First-principles data

| crystal | space group | method | result |
|---|---|---|---|
| Hf₉TiOs₃Si | P6₃/mmc | r2SCAN meta-GGA | unit cell volume (Z = 2) 541.0 Å³; volume per atom 19.32 Å³ |
| CaMgAu₂ | P4/mmm | PET-OMat-S (machine-learned potential) | unit cell volume (4 atoms) 84.51 Å³ |
| ordered Cd₀.₈Zn₀.₂S₀.₈Te₀.₂ | I4̄m2 | HSE06 hybrid DFT | unit cell volume (20 atoms) 520.5 Å³ |
| InGa₅Al₂N₈ | I4̄m2 | PET-OMat-S (machine-learned potential) | unit cell volume 383.3 Å³; number of formula units Z 2 |
| Be₁₃Si₃B₆C₂ | I4̄3m | r2SCAN meta-GGA | unit cell volume 778.6 Å³; number of atoms in the cell 96 |
| Be₄S₃O | Amm2 | HSE06 hybrid DFT | unit cell volume (16 atoms) 203.9 Å³ |
| Ag₃Au₄ | Immm | r²SCAN+rVV10 | unit cell volume (Z = 2) 239.0 Å³ |
| AgCuAl2S4 | Pc | r2SCAN meta-GGA | unit cell volume (Z = 2) 316.0 Å³ |
| MgNiO₂ | R3̄m | GGA-PBEsol | unit cell volume (hexagonal axes) 109.0 Å³; number of formula units Z 3 |
| CsIBr₂ | R3̄m | GGA-PBEsol | unit cell volume (hexagonal axes) 459.6 Å³; number of formula units Z 3; volume per atom 38.30 Å³ |
| Cr₂FeN | P6₃/mmc | r2SCAN meta-GGA | unit cell volume (8 atoms) 76.30 Å³ |
| CaPtO3 | Cmcm | GGA-PBEsol | unit cell volume (20 atoms) 225.7 Å³ |
| Cs2HfWB2O9 | Pna21 | r2SCAN meta-GGA | unit cell volume 1117 Å³; number of formula units Z 4 |
| Cu₃In | Pm3̄m | GGA-PBEsol | unit cell volume (Z = 1) 54.60 Å³; volume per atom 13.65 Å³ |
| Be₁₁C₄N₂ | P4̄m2 | r2SCAN meta-GGA | unit cell volume 115.3 Å³; number of formula units Z 1; volume per atom 6.780 Å³ |
| BaMgAg₂Al | C2 | GGA-PBEsol | unit cell volume 726.9 Å³; number of atoms in the cell 30 |